Crystal & Symmetry & System & observed & Method & Remark & Result \\
\hline
PbMgSeTe & No. 160 & - & - & PET-OMAD-S (machine-learned potential) & - & entropy at 298.15 K 180.48 J/(mol K) \\
Y$_2$MgPt$_2$ & No. 71 & - & - & r²SCAN & - & hull distance 60 meV/atom; E$_{coh}$ 5.35 eV/atom; density of states at the Fermi level 0.61 per eV per atom; bare electronic specific heat coefficient γ 7.20 mJ/(mol K²); density ρ 9.14 g/cm3; formation energy with SOC -1.075 eV/atom \\
Mg2Hg & Pnma & - & Mg2Hg (phase not stated): formation enthalpy = -79.9 kJ/mol (298 K, Knudsen effusion mass spectrometry) & r²SCAN & - & hull distance 0.0 meV/atom; E$_{coh}$ 1.52 eV/atom; density of states at the Fermi level 0.34 per eV per atom; bare electronic specific heat coefficient γ 2.40 mJ/(mol K²); density ρ 6.60 g/cm3; formation energy with SOC -0.274 eV/atom \\
MgNi$_4$As$_2$ & No. 136 & - & - & r²SCAN & - & hull distance 11 meV/atom; E$_{coh}$ 4.05 eV/atom; density of states at the Fermi level 0.50 per eV per atom; bare electronic specific heat coefficient γ 8.26 mJ/(mol K²); density ρ 7.30 g/cm3 \\
CoPt(001) surface & No. 141 & thickness t = 9.4 Å & - & PBEsol+DMFT & - & electronic specific-heat coefficient γ 36.86 mJ/(mol K²) \\
TiVMo$_2$N$_4$ & No. 187 & - & - & PBEsol+DMFT & - & electronic specific-heat coefficient γ 8.584 mJ/(mol K²) \\
Mg$_3$NbIr$_4$ & No. 123 & - & - & PBEsol+DMFT & - & electronic specific-heat coefficient γ 4.064 mJ/(mol K²) \\
ZrNbCAs & P-3m1 & - & - & r²SCAN & - & hull distance 17 meV/atom; E$_{coh}$ 6.62 eV/atom; density of states at the Fermi level 0.18 per eV per atom; bare electronic specific heat coefficient γ 1.68 mJ/(mol K²); density ρ 7.34 g/cm3 \\
CrRh3Pt12 & P4/mmm & - & - & r²SCAN & - & hull distance 11 meV/atom; E$_{coh}$ 5.60 eV/atom; density of states at the Fermi level 1.33 per eV per atom; bare electronic specific heat coefficient γ 50.1 mJ/(mol K²); density ρ 18.8 g/cm3; atomisation energy per atom including spin-orbit effects 5.16 eV/atom \\
Hf$_3$Ti$_2$Sn$_3$ & No. 193 & - & - & r²SCAN & - & hull distance 0.0 meV/atom; E$_{coh}$ 5.26 eV/atom; density of states at the Fermi level 0.52 per eV per atom; bare electronic specific heat coefficient γ 9.76 mJ/(mol K²); density ρ 10.05 g/cm3; formation energy with SOC -0.483 eV/atom \\
Ba$_6$Ge$_5$N$_2$ & No. 59 & - & - & r²SCAN & - & hull distance 0.0 meV/atom; E$_{coh}$ 3.91 eV/atom; density of states at the Fermi level 0.19 per eV per atom; bare electronic specific heat coefficient γ 5.9 mJ/(mol K²); density ρ 5.27 g/cm3 \\
Na$_3$CrV$_2$Te$_6$ & No. 12 & - & - & r²SCAN+rVV10 & - & hull distance 8 meV/atom; E$_{coh}$ 3.43 eV/atom; density of states at the Fermi level 0.31 per eV per atom; bare electronic specific heat coefficient γ 8.8 mJ/(mol K²); density ρ 5.30 g/cm3; formation energy with SOC -0.757 eV/atom \\
K2CuAs & Cmcm & - & - & a learned potential, harmonic, at constant volume, without any electrons' part, on a structure that the potential relaxed and DFT didn't & - & harmonic phonon heat capacity at 298 K calculated with a machine-learned potential 96.4 J/(mol K) \\
SrIr2P2 & P3221 & - & - & r²SCAN & - & equilibrium volume at 300 K 18.74 A^3/atom; density at 300 K 9.47 g/cm3; static-lattice bulk modulus 142 GPa; modulus of hydrostatic compression at a temperature of 0 K 140 GPa; modulus of hydrostatic compression at a temperature of 300 K 138 GPa; heat capacity C$_p$ at 300 K 112.0 J/(mol K) \\
BaRhInSn & No. 160 & - & - & r²SCAN & - & hull distance 125 meV/atom; E$_{coh}$ 3.84 eV/atom; density of states at the Fermi level 0.60 per eV per atom; bare electronic specific heat coefficient γ 5.68 mJ/(mol K²); density ρ 6.92 g/cm3; formation energy with SOC -0.557 eV/atom \\
CaSO$_4$ & No. 14 & - & CaSO4 (Cmcm): standard entropy = 106.5 J/(mol K) (298 K, anhydrous) & a learned potential, harmonic, on a structure that the potential relaxed and DFT didn't & - & upper-to-lower edge frequency ratio of the lowest phonon band gap (machine-learning potential, 1 if no gap) 1.27; zero-point vibrational energy (ZPVE) from a machine-learning interatomic potential 93.1 meV/atom; vibrational entropy at 298 K from a machine-learning potential 107.4 J/(mol K) \\
NbCoNiAl & No. 216 & - & - & PBEsol+DMFT & - & electronic specific-heat coefficient γ 18.424 mJ/(mol K²) \\
Sc$_2$RhB$_6$ & No. 55 & - & - & r²SCAN & - & hull distance 0.0 meV/atom; E$_{coh}$ 6.41 eV/atom; density of states at the Fermi level 0.30 per eV per atom; bare electronic specific heat coefficient γ 6.48 mJ/(mol K²); density ρ 4.98 g/cm3 \\
Pd$_2$PtCu$_2$Au$_2$ & No. 12 & - & - & r²SCAN & - & hull distance 63 meV/atom; E$_{coh}$ 4.16 eV/atom; density of states at the Fermi level 0.48 per eV per atom; bare electronic specific heat coefficient γ 7.91 mJ/(mol K²); density ρ 14.85 g/cm3; formation energy with SOC -0.090 eV/atom \\
InGeTe3 & P21/m & - & - & r²SCAN+rVV10 & - & hull distance 109 meV/atom; E$_{coh}$ 3.00 eV/atom; density of states at the Fermi level 0.30 per eV per atom; bare electronic specific heat coefficient γ 3.50 mJ/(mol K²); density ρ 6.13 g/cm3; formation energy with SOC -0.157 eV/atom \\
Nb$_3$WRe & No. 63 & - & - & r²SCAN & - & hull distance 4 meV/atom; E$_{coh}$ 7.16 eV/atom; density of states at the Fermi level 0.53 per eV per atom; bare electronic specific heat coefficient γ 6.20 mJ/(mol K²); density ρ 12.84 g/cm3; formation energy with SOC -0.180 eV/atom \\
LaRu2As2 & I4/mmm & - & - & r²SCAN & - & hull distance 8 meV/atom; E$_{coh}$ 5.32 eV/atom; density of states at the Fermi level 0.47 per eV per atom; bare electronic specific heat coefficient γ 5.55 mJ/(mol K²); density ρ 8.55 g/cm3 \\
TaW2Cr & Imm2 & - & - & PBEsol+DMFT & - & electronic specific-heat coefficient γ 4.340 mJ/(mol K²) \\
ordered Zr$_{0.5}$Ti$_{0.5}$Ga & No. 47 & - & - & r²SCAN & - & hull distance 92 meV/atom; E$_{coh}$ 4.55 eV/atom; density of states at the Fermi level 0.58 per eV per atom; bare electronic specific heat coefficient γ 2.74 mJ/(mol K²); density ρ 6.75 g/cm3 \\
ordered CuIn$_{0.5}$Ga$_{0.5}$Se$_2$ & No. 82 & - & - & r²SCAN & - & isochoric molar heat capacity at 50 K 36.4 J/(mol K); isochoric molar heat capacity at 100 K 68.8 J/(mol K); isochoric molar heat capacity at 200 K 90.0 J/(mol K); isochoric molar heat capacity at 298 K 95.2 J/(mol K); isochoric molar heat capacity at 600 K 98.4 J/(mol K); isochoric molar heat capacity at 1000 K 99.2 J/(mol K) \\
BaRhZn$_2$Ga & No. 123 & - & - & r²SCAN & - & hull distance 13 meV/atom; E$_{coh}$ 3.14 eV/atom; density of states at the Fermi level 0.47 per eV per atom; bare electronic specific heat coefficient γ 5.60 mJ/(mol K²); density ρ 6.41 g/cm3 \\
amorphous Co$_{74}$Zr$_{19}$Mo$_7$ alloy & - & - & - & r²SCAN & a learned potential made the glass & lattice vibrational entropy at 300 K 3.88 k_B per atom; zero-point energy (ZPE) 32.7 meV/atom \\
Ca$_3$ScHf$_2$P$_6$ & No. 12 & - & - & r²SCAN & - & hull distance 34 meV/atom; E$_{coh}$ 5.04 eV/atom; density of states at the Fermi level 0.21 per eV per atom; bare electronic specific heat coefficient γ 6.0 mJ/(mol K²); density ρ 4.64 g/cm3; formation energy with SOC -1.431 eV/atom \\
AgAlS2 & R-3m & - & - & r²SCAN & - & isochoric molar heat capacity at 50 K 24.0 J/(mol K); isochoric molar heat capacity at 100 K 46.8 J/(mol K); isochoric molar heat capacity at 200 K 76.4 J/(mol K); isochoric molar heat capacity at 298 K 87.6 J/(mol K); isochoric molar heat capacity at 600 K 96.4 J/(mol K); isochoric molar heat capacity at 1000 K 98.4 J/(mol K) \\
Mn$_3$VTe$_8$ & No. 166 & - & - & r²SCAN+rVV10 & - & hull distance 30 meV/atom; E$_{coh}$ 3.36 eV/atom; density of states at the Fermi level 0.40 per eV per atom; bare electronic specific heat coefficient γ 11.3 mJ/(mol K²); density ρ 6.36 g/cm3; formation energy with SOC -0.417 eV/atom \\
ZrNb$_2$Mn$_9$ & No. 166 & - & - & r²SCAN & - & E$_{coh}$ 3.98 eV/atom; density of states at the Fermi level 0.61 per eV per atom; bare electronic specific heat coefficient γ 17.2 mJ/(mol K²); density ρ 7.14 g/cm3 \\
LaAgAl2Si & Imm2 & - & - & r²SCAN & - & hull distance 29 meV/atom; E$_{coh}$ 4.19 eV/atom; density of states at the Fermi level 0.27 per eV per atom; bare electronic specific heat coefficient γ 3.25 mJ/(mol K²); density ρ 5.41 g/cm3 \\